* NaCl-type PuTe, (110) surface, 8.7 Å thick: MACE-MPA-0 (machine-learned potential) specific surface energy 0.77 J m-2
* Ba3Al5 [P6_3/mmc], (0001) surface, terminated by a half layer of Ba, with Al beneath: DFT-r2SCAN specific surface energy 0.45 J m-2
* Mn2TiSi [P4/mmm], (112) surface: DFT-r2SCAN specific surface energy 1.84 J m-2
* MnCo5 [P4/mmm], (101) surface, 4.7 Å thick: DFT-PBEsol specific surface energy 3.01 J m-2
* CaTi2NbIn2 [P4/mmm], (001) surface: DFT-r2SCAN specific surface energy 1.01 J m-2
* Ca3AsN [Pnma], (010) surface: r²SCAN+rVV10 specific surface energy 1.01 J m-2
* ScPtZn2 [Pmmn], (010) surface, terminated by a half layer of ScPt, with Zn beneath: DFT-r2SCAN specific surface energy 1.46 J m-2
* Er6BeS5 [C2/m], (131) surface: DFT-r2SCAN specific surface energy 0.84 J m-2